Computed values

With r2SCAN meta-GGA, we obtain for TiIr<sub>3</sub> (I4/mmm) a wavenumber of the lowest-lying optical phonon at the Brillouin zone centre (negative if imaginary) of 104.4 cm^-1, a ρ<sub>ph</sub>(300 K) in the ab plane of 23.25 uOhm cm, a ρ<sub>c</sub> (phonon-limited, 300 K) of 21.97 uOhm cm, an EPC constant λ of 0.511 and an electron mean free path at room temperature of 4.561 nm.
Calculations on beta-MoGe<sub>2</sub> with r2SCAN meta-GGA yield a density of 8.87 g/cm3, an E<sub>hull</sub> (compound itself excluded from the hull) of 47 meV per atom, a cohesive energy of 4.55 eV/atom and an electronic DOS g(E<sub>F</sub>) of 0.11 per eV per atom. Experiment gives it a density of 8.91 g/cm³ (β, MoSi2 type, calculated from X-ray cell).
With PET-OMAD-S (machine-learned potential), we obtain for NbTa2 (P-3m1) (on the lattice of NbMo2) a wavenumber of the lowest-lying optical phonon at the Brillouin zone centre (negative if imaginary) of 91.21 cm^-1.
With r²SCAN+rVV10, we obtain for Hg<sub>2</sub>Ta<sub>2</sub>O<sub>7</sub> (Fd-3m) (remark: without LO-TO splitting) a highest optical phonon frequency at Γ of 913 cm^-1.
Calculations on ordered In<sub>0.5</sub>Ga<sub>1.5</sub>O<sub>3</sub> (Cm) with r²SCAN+rVV10 yield an ε(0) of 10.8.
With PET-OMAD-S (machine-learned potential), we obtain for delta-Pd<sub>2</sub>Al<sub>3</sub> a V/N of 15.8 Å³ per atom.
With r2SCAN meta-GGA, we obtain for Ba2LuBiO6 (Fm-3m) a density of 8.07 g/cm3, an E<sub>hull</sub> (compound itself excluded from the hull) of -95 meV per atom and a cohesive energy of 5.45 eV/atom.
Calculations on BeZrSi (P6<sub>3</sub>/mmc) with DFT (PBEsol) yield a density of 4.983 g/cm3, a mean nearest-neighbour (NN) spacing of 2.362 Å, a lattice parameter a of 3.718 Å, a c-axis lattice parameter of 7.143 Å and an average Zr-site bond length (12 nearest neighbors) of 2.792 Å. Measurements on BeZrSi (P63/mmc) find a density of 4.95 g/cm³ (filled NiAs type, X-ray diffraction) and a = 3.722, c = 7.232 Å (B8_2).
With r²SCAN+rVV10, we obtain for PdBr<sub>2</sub> (I4<sub>1</sub>/a) (spin polarization neglected) a ΔH<sub>f</sub> of -0.40 eV/atom. In the lab, PdBr2 (P21/c) shows a formation enthalpy of -104.2 kJ/mol (298 K).
Calculations on orthorhombic CoTe<sub>2</sub> (Pnnm) with DFT (PBE) yield a density of 7.90 g/cm3, an E<sub>hull</sub> (compound itself excluded from the hull) of 23 meV per atom, a cohesive energy of 3.45 eV/atom and an electronic DOS g(E<sub>F</sub>) of 0.82 per eV per atom. When CoTe2 (Pnnm) is measured, the density is 8 g/cm³ (marcasite, from X-ray cell) and the cohesive energy is 3.1 eV per atom (marcasite, atomization enthalpy at 298 K, emf cell).
Calculations on Mn<sub>8</sub>Ir<sub>2</sub>Pt<sub>7</sub>Ga<sub>2</sub> (I4mm) with r2SCAN meta-GGA yield a density of 13.55 g/cm3, an E<sub>hull</sub> (compound itself excluded from the hull) of 57 meV per atom, a cohesive energy of 5.14 eV/atom and an electronic DOS g(E<sub>F</sub>) of 0.19 per eV per atom.
Calculations on TlAu(CN)<sub>4</sub> (C2/m) with HSE06 hybrid DFT yield a calculated bandgap of 5.07 eV.
Calculations on Na<sub>2</sub>Si<sub>2</sub>O<sub>5</sub> (Cc) with HSE06 hybrid DFT yield a calculated bandgap of 6.09 eV.
Calculations on Pb<sub>2</sub>SiGeC<sub>4</sub> (P3m1) ((1+1) SL) with PET-OMat-S (machine-learned potential) yield a bulk modulus K of 124 GPa.
With r2SCAN meta-GGA, we obtain for Li4UO5 (I4/m) an ε<sub>∞</sub> of 4.00.
Calculations on LiZnN (F-43m) with DFT (PBEsol) yield a lattice parameter a of 4.859 Å, a density of 4.997 g/cm3, a mean nearest-neighbour (NN) spacing of 2.104 Å, a smallest first-neighbour distance of zinc of 2.104 Å and a distance from zinc to the furthest atom in its first coordination sphere of 2.104 Å. Experimentally, it has a = 4.89 Å (C1 type, ordered) and a density of 4.61 g/cm³ (antifluorite type).